{"compound": "Ag2CdSnTe4", "space_group": "I-42m", "method": "QSGW with the vertex", "band gap by QSGW with the vertex [eV]": 0.80, "least direct gap by QSGW with the vertex [eV]": 0.80}
{"compound": "AlGeSe", "space_group": "R-3m", "method": "QSGW with the vertex", "band gap by QSGW with the vertex [eV]": 1.76, "least direct gap by QSGW with the vertex [eV]": 1.76}
{"compound": "Hg3ZnTe4", "space_group": "I-42m", "method": "QSGW with the vertex", "band gap by QSGW with the vertex [eV]": 0.75, "least direct gap by QSGW with the vertex [eV]": 0.75}